Task: estimate the DFT (r2SCAN) result for CsAgN2O6 in C2/m.
Answer: volume 15.7 Å3/atom

Q: What does DFT (r2SCAN) give for In2ZnAu4Ca in R-3m?
A: The E_f is -0.41 eV/atom.

Q: What does r2SCAN with HSE06 band edges give for Mg3Ir on amorphous SiO2 (remark: a learned potential made the glass; doubtful)?
A: The ΦBp is 6.022 eV.

Task: estimate the r2SCAN+rVV10 result for the 121Sb Mössbauer spectrum of LaSr2Sb2 in P-3m1.
Answer: isomeric shift of Sb referred to InSb 1.28 mm/s, nuclear quadrupole coupling constant of antimony -2.29 mm/s, electric field gradient (EFG) Vzz at antimony nuclei 5.22 ×10²¹ V/m² and quadrupole asymmetry parameter for antimony 0.00

Q: What does r2SCAN+rVV10 give for PdY6Te2 in P-62m?
A: The electric field gradient (EFG) Vzz at palladium nuclei is 15.2 ×10²¹ V/m², the quadrupole asymmetry parameter for palladium is 0.01, the unsigned quadrupole coupling constant (QCC) of Pd is 243 MHz, the position of the highest-frequency peak in the palladium NQR spectrum is 72.9 MHz, the electric field gradient (EFG) Vzz at tellurium nuclei is -9.54 ×10²¹ V/m² and the quadrupole asymmetry parameter for tellurium is 0.10.

Q: What does r2SCAN+rVV10 give for NaScCl4 in Pbcn?
A: The root-mean-square displacement of Na along one axis at 0 K is 0.076 Å, the root-mean-square displacement of Sc along one axis at 0 K is 0.051 Å and the root-mean-square displacement of Cl along one axis at 0 K is 0.064 Å.

Q: What does r2SCAN+D3(BJ)-ATM give for B substituting for Si in MgSiO3 post-perovskite in Cmcm (1 in 12)?
A: The calculated largest eigenvalue gap in the neighborhood of the Fermi level is 5.238 eV and the calculated HOMO-LUMO gap is 0.459 eV.
In experiments on undoped MgSiO3 (enstatite, Pbca), the band gap is 8.8 eV (300 K, normal-incidence specular reflectance).

Task: estimate the a dielectric-dependent hybrid + SOC result for NaNbO3/LaxY1−xGaO3 (x = 0.5), pseudomorphic on La0.5Y0.5GaO3(001).
Answer: valence band offset ΔEv (positive if lower in La0.5Y0.5GaO3) -0.060 eV, calculated energy gap of NaNbO3 3.539 eV and calculated energy gap of La0.5Y0.5GaO3 6.121 eV

Q: What does DFT (r2SCAN) give for the Al–Al complex (Al_{Zr}–Al_{Zr}) in monoclinic ZrO2?
A: The ε(0/2-) − Ev is 1.05 eV.

Task: estimate the DFT (r2SCAN) result for TiNi2Na2S4 in C2/m.
Answer: E_f -1.09 eV/atom

Task: estimate the r2SCAN+rVV10 result for IrRhTe4 in P2/m.
Answer: electronic density of states at the Fermi level N(EF) 0.55 per eV per atom

Q: What does MACE-MPA-0+D3(BJ) (machine-learned potential) give for CdBa2SeO6 in Fm-3m?
A: The lowest q = 0 optical phonon frequency ν_opt (minus sign if imaginary) is 96.55 1/cm.

Q: What does r2SCAN with HSE06 band edges give for a Ni-for-Co substitution (Ni_{Co}) in 2H-CoAgO2 (growth conditions giving the lowest defect formation energy)?
A: The charge-state +1 formation energy (EF at the VB maximum) is -1.05 eV, the charge-state 0 formation energy (EF at the VB maximum) is 0.29 eV and the charge-state -1 formation energy (EF at the VB maximum) is 2.06 eV.

Task: estimate the DFT (r2SCAN) result for Ba7H12Br2 in P-6.
Answer: in-plane (ab) hole effective mass 13 m_0 and m*h,∥c 1.1 m_0

Task: estimate the DFT (r2SCAN) result for NbGa3Ra3Si2O14 in P321.
Answer: energy above the hull (EAH) 0.0 meV/atom, cohesive energy Ec 5.80 eV/atom, density ρ 6.13 g cm⁻³ and energy of formation including the spin-orbit interaction -2.827 eV/atom

Task: estimate the DFT (r2SCAN) result for Ta2Ba2O7 in Cmcm.
Answer: B0 109 GPa

Task: estimate the r2SCAN+rVV10 with HSE06 band edges result for MgAl2Se4 on HgI2 (remark: this method failed a lab check: barrier for holes).
Answer: valence band offset ΔEv (positive if lower in MgAl2Se4) -1.090 eV

Q: What does hybrid DFT (HSE06) give for BaSe2S in P21?
A: The calculated minimum vertical gap between the valence and conduction bands is 2.08 eV.

Task: estimate the r2SCAN+rVV10 result for Zr4CaSe8 in R-3m.
Answer: C11 118 GPa, C12 27.2 GPa, C13 20.7 GPa, C33 47.8 GPa, C44 23.9 GPa and C14 -9.2 GPa

Q: What does DFT (r2SCAN) give for GaAuLa2 in P4/mmm?
A: The imaginary part of the interband dielectric function at 3 eV is 8.0 and the imaginary part of the interband dielectric function at 5 eV is 8.2.

Q: What does DFT (r2SCAN) give for Ba6Pt3Bi in P21/m?
A: The electron occupation of the 5p subshell per barium atom is 6.0, the EF-referenced center of mass of the occupied Ba 5p partial DOS is -14.07 eV, the electron occupation of the 5d subshell per platinum atom is 9.6, the EF-referenced center of mass of the occupied Pt 5d partial DOS is -2.79 eV, the electron occupation of the 6s subshell per bismuth atom is 1.9 and the EF-referenced center of mass of the occupied Bi 6s partial DOS is -10.08 eV.

Q: What does r2SCAN with the gap of HSE06, with independent particles give for CoSO4 in Cmcm?
A: The Im(ñ) of the film at 365 nm is 0.00 and the index of refraction of the film at 365 nm is 1.73.

Task: estimate the r2SCAN+rVV10 result for La8AsSe4S3 in R-3m.
Answer: La 5d projected DOS at the Fermi level (states/eV per La atom) 0.72, La 4f projected DOS at the Fermi level (states/eV per La atom) 0.16, As 4s projected DOS at the Fermi level (states/eV per As atom) 0.002, As 4p projected DOS at the Fermi level (states/eV per As atom) 0.078, Se 4p projected DOS at the Fermi level (states/eV per Se atom) 0.067 and S 3p projected DOS at the Fermi level (states/eV per S atom) 0.043

Q: What does DFT (r2SCAN) give for ScPdSrSe3 in Cmcm?
A: The free-carrier plasma energy without interband screening is 2.03 eV, the lowest unscreened intraband plasma energy over electric-field directions is 0.97 eV, the lowest bulk plasmon energy is 1.21 eV, the width of the transparent region above the plasmon frequency is 0.00 eV, the solar absorptivity of the opaque material is 70 % and the visible light transmittance of a 10 nm film is 47 %.

Q: What does r2SCAN+rVV10 shifted to the HSE06 gap give for C12H14O4S in P21?
A: The optical absorption edge at 1 μm⁻¹ (direct transitions only) is 4.82 eV, the calculated absorption edge offset above Eg is 0.06 eV, the optical absorption edge at 10 μm⁻¹ (direct transitions only) is 4.93 eV, the direct absorption coefficient at 589 nm is 0.00 per μm and the ideal solar cell efficiency for a 0.5 μm thick absorber with direct absorption only is 0.0 %.

Q: What does r2SCAN with HSE06 band edges give for a P-for-N substitution (P_{N}) in In2C3N6 in R-3c (remark: further charges may be stable)?
A: The ε(4+/1+) − Ev is 0.80 eV, the Ec − ε(4+/1+) is 2.56 eV, the ε(1+/0) − Ev is 1.02 eV and the donor ionization energy (1+/0) is 2.35 eV.

Task: estimate the vdW-DF2 result for GaIn2Te3 in P-3m1.
Answer: E_f -0.29 eV/atom

Task: estimate the hybrid DFT (HSE06) result for a C-for-O substitution (C_{O}) in Ba3P6O6N8 in P-3 (remark: further charges may be stable).
Answer: ε(4+/3+) − Ev 0.02 eV, Ec − ε(4+/3+) 6.00 eV, ε(3+/2+) − Ev 0.29 eV, Ec − ε(3+/2+) 5.73 eV, ε(2+/1+) − Ev 0.87 eV and Ec − ε(2+/1+) 5.16 eV

Task: estimate the PBEsol+DMFT at 600 K result for K3V3O8 in P-3m1.
Answer: magnetic-ion contribution to the states at the poorer edge of the DMFT gap (0 if there is no gap or a wide band sets it) 74 %

Task: estimate the DFT (r2SCAN) result for In5AuRh4 in P4/mmm.
Answer: CIELAB lightness 77, CIELAB red-green coordinate a* -1, CIELAB b* (+ yellow, − blue) 6 and chroma in the CIE L*a*b* colour space 6

Task: estimate the N12 result for Pt2PdFe in P4/mmm (ε = +1.5% along [110], all other strain components zero) (remark: without LO-TO splitting).
Answer: highest Γ-point phonon frequency 206 1/cm

Q: What does PET-OMat-S (machine-learned potential) give for CdZnO2 in P-6m2?
A: The ω_max(Γ) of the simulation cell is 526.0 1/cm.